## Ga2PSb (Pmn21)
PET-OMAD-S (machine-learned potential) results
elastic Debye temperature θD: 296.4 K

## CuPdSn (I4/mmm)
DFT (PBEsol) results
elastic Debye temperature θD: 260.9 K

## InB2As2Sb (Imm2)
DFT (PBEsol) results
elastic Debye temperature θD: 335.6 K

## NaInW2O8 (P-3m1)
DFT (PBEsol) results
elastic Debye temperature θD: 213.5 K

## K2Li2PbO4 (C2/m)
DFT (PBEsol) results
elastic Debye temperature θD: 349.2 K

## Cs2MgBr4 (I4/mmm)
DFT-LDA results
elastic Debye temperature θD: 143.2 K

## Pb3CdSSe3 (Cm)
DFT (PBEsol) results
elastic Debye temperature θD: 194.1 K

## BaPdP (P-6m2)
DFT (PBEsol) results
elastic Debye temperature θD: 254.4 K

## Sc8Te3S (I4mm)
PET-MAD-S 1.6 (machine-learned potential) results
elastic Debye temperature θD: 277.4 K

## ScWO4 (Cmmm)
DFT (PBEsol) results
elastic Debye temperature θD: 522.6 K

## Ag4Bi (C2/m)
DFT (PBEsol) results
elastic Debye temperature θD: 166.8 K

## AgBaAs (P-6m2)
DFT-LDA results
elastic Debye temperature θD: 246.3 K

## KSnAs (P3m1)
DFT-LDA results
elastic Debye temperature θD: 214.9 K

## TaNi (P4/nmm)
DFT (PBEsol) results
elastic Debye temperature θD: 343.0 K

## WNi3 (Pmmn)
r2SCAN meta-GGA results
elastic Debye temperature θD: 422.7 K

## FePdNi (P-6m2)
EAM (force field) results
elastic Debye temperature θD: 267.9 K